Calculated properties

formula, space group, theory, remark, result
CaPtCuGa₂, #119, DFT (PBEsol), -, unit cell volume 177.9 Å³; number of formula units Z 2
Ta₈Al, #139, DFT (PBEsol), -, unit cell volume 314.5 Å³; number of formula units Z 2
Li₂CuTaTe₄, #111, DFT (r2SCAN), -, unit-cell volume (Z = 1) 260.0 Å³
YAl₃C₃, #62, DFT (r2SCAN), -, unit cell volume 350.3 Å³; number of atoms in the cell 28; volume per atom 12.51 Å³
ZnCdHg2S4, P-42m, optB88-vdW, -, conventional cell volume 197.9 Å³; number of atoms in the cell 8
Hg4Ti2Te3S, P-3m1, DFT (r2SCAN), -, unit cell volume 1130 Å³; number of formula units Z 4
AuGeP, R3m, DFT (r2SCAN), -, "volume of the conventional unit cell (hexagonal axes, 9 atoms) 166.8 Å³"
AgCu2In, Ama2, PET-MAD-S 1.6 (machine-learned potential), -, unit cell volume 246.1 Å³; number of atoms in the cell 16
WPtPd, #44, PET-OMAD-S (machine-learned potential), -, unit cell volume (6 atoms) 88.60 Å³; volume per atom 14.77 Å³
V₄Al₂CO, #164, MACE-MPA-0 (machine-learned potential), -, unit cell volume (Z = 1) 104.3 Å³
WReS₂Se₂, #156, PBE+D3(BJ), -, volume of the unit cell (Z = 2) 218.6 Å³
KSnFI₂, #11, HSE06+D3, -, cell volume V (10 atoms) 330.1 Å³
B20 RuSi, -, CHGNet 0.3.0 (machine-learned potential), -, cell volume (8 atoms) 105.0 Å³
Na₂HgO₂, #139, DFT (PBEsol), -, volume of the unit cell (Z = 2) 154.3 Å³; volume per atom 15.43 Å³
Na₂F, #164, PET-MAD-S 1.6 (machine-learned potential), -, cell volume 59.42 Å³; number of formula units Z 1
Na₂MgB₄, #166, DFT (r2SCAN), -, cell volume V (hexagonal axes) 272.6 Å³; number of formula units Z 3
PbO, #62, rVV10, -, unit cell volume (8 atoms) 155.9 Å³
CdIn₂HfO₆, #146, rMS-RPBEl, -, "unit cell volume (hexagonal axes, Z = 3) 399.8 Å³"
Nb2Si3C5, R3m, MACE-MPA-0 (machine-learned potential), -, unit cell volume (hexagonal axes) 358.5 Å³; number of atoms in the cell 30
face-centered cubic Ni, -, WC, -, unit cell volume (4 atoms) 41.90 Å³; volume per atom 10.48 Å³
rocksalt AlAs, #225, PET-OMat-S (machine-learned potential), -, cell volume V 149.6 Å³; number of formula units Z 4
TmTl₃, #221, DFT (PBE), -, unit-cell volume 107.7 Å³; number of atoms in the cell 4
V5RhZn2, P-4m2, DFT (PBEsol), -, volume of the conventional unit cell (8 atoms) 103.9 Å³
NbSe₂Br₂, #2, r2SCAN+rVV10, -, unit cell volume (10 atoms) 261.0 Å³
BaNiO₃, #186, PET-OMAD-S (machine-learned potential), doubtful, unit cell volume (Z = 2) 129.9 Å³
RuC₄O₄, #72, r2SCAN+rVV10+SOC, -, unit cell volume (Z = 4) 541.6 Å³; volume per atom 15.05 Å³
SbI3Cl3F5, P1, SevenNet-0+D3(BJ) (machine-learned potential), -, volume of the unit cell 318.8 Å³; number of atoms in the cell 12
KNb₆Se₈, #174, DFT (r2SCAN), -, cell volume (15 atoms) 312.9 Å³
FeAuBi4, P2/m, BEEF-vdW, -, unit cell volume (Z = 1) 167.6 Å³
Ba3HfZr2As6, C2/m, BEEF-vdW, -, unit-cell volume 653.5 Å³; number of atoms in the cell 24
W₃C, #62, DFT (r2SCAN), -, cell volume (16 atoms) 207.9 Å³
CsAg₂I₃, #63, SevenNet-0 (machine-learned potential), -, unit cell volume 1055 Å³; number of atoms in the cell 24